{"compound": "Cs1 Se3 Sn1", "space_group": "P-1", "system": "Se-site vacancy (V_{Se}), Wyckoff 2i, x = 0.19, y = 0.62, z = 0.61, growth conditions giving the defect its lowest formation energy", "method": "r2SCAN+rVV10 with HSE06 band edges", "remark": "further charges may be stable; From another starting structure this defect rearranged the whole cell, so a lower form exists, its energies are upper limits, and its levels may be wrong", "formation energy (E_F = E_g/2) [eV]": 0.85}
{"compound": "YCuSe2", "space_group": "P2/m", "system": "Y vacancy, site 1a at 0 0 0, in the growth that favours it most", "method": "r2SCAN with HSE06 band edges", "formation energy (E_F = E_g/2) [eV]": 0.98}
{"compound": "Mo2 O11 Pb1 Se2", "space_group": "P-1", "method": "r2SCAN+rVV10", "effective mass of holes at 2° to the b-axis [m_0]": 1.6, "hole effective mass along a direction 18° from [10−1] [m_0]": 3.5, "hole effective mass along a direction 16° from [1−11] [m_0]": 16}
{"compound": "ZnGa11", "space_group": "P6/mmm", "method": "DFT (r2SCAN)", "average Bader volume of Zn [Å³]": 16.8, "average Bader volume of Ga [Å³]": 18.0}
{"compound": "PrCdGa", "space_group": "P-62m", "method": "DFT (r2SCAN)", "remark": "4f moments left out", "magnetic moment [μB per atom]": 0.00}
{"compound": "F8 Li2 Na1 Ti1", "space_group": "P2/m", "method": "DFT (r2SCAN)", "effective density of states at the valence band edge at 300 K [cm⁻³]": 9.2e+20, "energy separation to the next valence band of the same spin [eV]": 0.16, "ΔE to VB top of opposite spin [eV]": 0.16}
{"compound": "Ba3 Bi2 In9", "space_group": "Immm", "method": "DFT (r2SCAN)", "elastic constant C44 [GPa]": 12.3, "elastic constant C55 [GPa]": 16.3, "elastic constant C66 [GPa]": 26.1}
{"compound": "PbSn2Se3", "space_group": "P-3m1", "method": "r2SCAN+rVV10", "orbital-resolved DOS at E_F for Pb 6s (eV⁻¹ per Pb atom)": 0.001, "orbital-resolved DOS at E_F for Pb 6p (eV⁻¹ per Pb atom)": 0.008, "orbital-resolved DOS at E_F for Sn 5s (eV⁻¹ per Sn atom)": 0.002, "orbital-resolved DOS at E_F for Sn 5p (eV⁻¹ per Sn atom)": 0.007, "orbital-resolved DOS at E_F for Se 4p (eV⁻¹ per Se atom)": 0.004}
{"compound": "Al1 As2 In2 P1", "space_group": "I-4m2", "system": "(100) facet, slab thickness = 8.3 Å", "method": "SCAN+rVV10", "calculated minimum vertical band gap [eV]": 1.506}
{"compound": "Y2RhTe", "space_group": "R3m", "method": "r2SCAN+rVV10", "number of 4d electrons per yttrium atom in filled states": 1.9, "barycentre of the filled part of the Y 4d band referenced to the Fermi energy [eV]": -2.48, "number of 4d electrons per rhodium atom in filled states": 8.5, "barycentre of the filled part of the Rh 4d band referenced to the Fermi energy [eV]": -2.29, "number of 5s electrons per tellurium atom in filled states": 1.7, "barycentre of the filled part of the Te 5s band referenced to the Fermi energy [eV]": -11.72}
{"compound": "KNaMnH9", "space_group": "Pnma", "method": "r2SCAN shifted to the HSE06 gap", "direct optical absorption onset E_onset at 1 μm⁻¹ [eV]": 5.77, "calculated optical absorption onset relative to E_g [eV]": 0.24, "direct optical absorption onset E_onset at 10 μm⁻¹ [eV]": 5.94, "direct-transition absorption coefficient α(589 nm) [per μm]": 0.00, "ideal solar cell efficiency for a 0.5 μm thick absorber with direct absorption only [%]": 0.0}
{"compound": "VSn2 on GaN(10-10)", "method": "r2SCAN with HSE06 band edges", "remark": "this method failed its lab check", "Φ_Bn [eV]": 0.78, "Φ_Bp [eV]": 2.37}
{"compound": "CaAl2Si2-type BaMg2As2", "system": "Se incorporated on the As sublattice (Se_{As})", "method": "hybrid DFT (HSE06)", "(+/0) charge transition level above the VBM [eV]": 1.64, "(+/0) charge transition level below the CBM [eV]": 0.03}
{"compound": "IrO2", "space_group": "P42/mnm", "method": "DFT (r2SCAN)", "bulk modulus K [GPa]": 299}
{"compound": "ThBe13", "space_group": "Fm-3c", "method": "DFT (r2SCAN)", "formation energy from the elements [eV atom⁻¹]": -0.17}
{"compound": "S1 Te3 W2", "space_group": "P-3m1", "system": "Mo incorporated on the W sublattice (Mo_{W}) (next to 6 Te), 1 out of 12", "method": "r2SCAN+rVV10", "length of lattice vector a [Å]": 3.439, "lattice parameter c [Å]": 27.68, "average distance from the dopant site to its 6 nearest neighbors [Å]": 2.702, "relative change in volume per atom [%]": 0.064}
{"compound": "C13H12F2N2O4", "space_group": "Pc", "method": "r2SCAN+rVV10", "closest H–O contact distance [Å]": 0.97, "closest H–N contact distance [Å]": 1.01, "closest C–H contact distance [Å]": 1.08, "closest C–O contact distance [Å]": 1.23, "closest C–N contact distance [Å]": 1.33, "closest C–F contact distance [Å]": 1.35}
{"compound": "Cu1 Ru4 Sc5", "space_group": "P4/mmm", "method": "DFT (r2SCAN)", "elastic constant C11 [GPa]": 253, "elastic constant C12 [GPa]": 79.6, "elastic constant C13 [GPa]": 82.7, "elastic constant C33 [GPa]": 222, "elastic constant C44 [GPa]": 45.0, "elastic constant C66 [GPa]": 47.3}
{"compound": "O6 Sr2 Ta1 V1", "space_group": "I4/m", "method": "r2SCAN+U and HSE06", "static relative permittivity": 25.8}
{"compound": "strontium dinitrate (Sr(NO3)2)", "space_group": "Pa-3", "system": "Cl incorporated on the O sublattice (Cl_{O})", "method": "r2SCAN with HSE06 band edges", "PL FWHM (300 K, hole capture, initial charge -1) [eV]": 0.75}
{"compound": "orthorhombic beryllium silicon nitride", "space_group": "Pna21", "system": "Li incorporated on the Be sublattice (Li_{Be}), Δμ at the growth limit of lowest defect ΔH_f", "method": "r2SCAN with HSE06 band edges", "remark": "further charges may be stable", "formation energy E_f of the defect with charge 0 for a Fermi level at the top of the valence band [eV]": 2.61, "formation energy E_f of the defect with charge -1 for a Fermi level at the top of the valence band [eV]": 3.87}
{"compound": "Ca2 Np1 Rb3 S6", "space_group": "C2/m", "method": "r2SCAN+rVV10", "formation energy from the elements [eV atom⁻¹]": -1.86}
{"compound": "Au1 Co4 Ta1", "space_group": "F-43m", "method": "DFT (r2SCAN)", "volume-specific absorption cross-section σ_abs/V of a small sphere in H₂O (400–700 nm) [μm²/μm³]": 12, "volume-specific absorption cross-section σ_abs/V of a small sphere in H₂O (700–1350 nm) [μm²/μm³]": 4.1}
{"compound": "Ca1 Mg2 S3", "space_group": "P-3m1", "method": "DFT (PBEsol)", "direction-averaged hole mass m_h (harmonic mean) [m_0]": 0.505, "Hill shear modulus [GPa]": 47.03, "aggregate Young's modulus Y (VRH) [GPa]": 115.8, "elastic tensor component C11 [GPa]": 131.6, "elastic tensor component C12 [GPa]": 41.02}
{"compound": "K4P2S6·4H2O", "space_group": "P21/c", "method": "DFT (r2SCAN)", "average on-site IFC (K) [N/m]": 32, "average on-site IFC (H) [N/m]": 260, "average on-site IFC (P) [N/m]": 378, "average on-site IFC (O) [N/m]": 532, "average on-site IFC (S) [N/m]": 135}
{"compound": "Au5 La5 Pd2", "space_group": "C2/m", "method": "DFT (r2SCAN)", "main component V_zz of the EFG tensor at Pd [×10²¹ V/m²]": -13.7, "η of the EFG at Pd": 0.79, "magnitude of e²qQ/h at the Pd site [MHz]": 219, "Pd NQR frequency ν_NQR (highest line) [MHz]": 59.9}
{"compound": "LiZnN(110)/GeS(100) interface", "method": "r2SCAN+rVV10 with HSE06 band edges", "valence-band edge of LiZnN above that of GeS [eV]": 0.22, "conduction-band edge of LiZnN above that of GeS [eV]": 0.43}
{"compound": "Ba3 La3 Mg1 Se8", "space_group": "R-3m", "method": "r2SCAN+rVV10", "DOS(E_F) [per eV per atom]": 0.26}
{"compound": "ScCu2Sn3", "space_group": "P6/mmm", "method": "PET-OMat-S (machine-learned potential)", "lowest zone-center optical phonon frequency (negative if imaginary) [cm-1]": -70.42}
{"compound": "Hf1 O8 Ti2 Zr1", "space_group": "Imm2", "method": "DFT (PBEsol)", "bulk modulus K [GPa]": 218}
{"compound": "Al3 Bi1 Te3", "space_group": "Cm", "method": "r2SCAN+rVV10", "shear modulus G [GPa]": 22, "modulus of elasticity in tension [GPa]": 54}
{"compound": "Tutton salt Tl2Co(SeO4)2·6H2O", "method": "hybrid DFT (HSE06)", "calculated smallest valence-to-conduction band separation at the same k-point [eV]": 4.73, "calculated E_g^SOC [eV]": 4.60}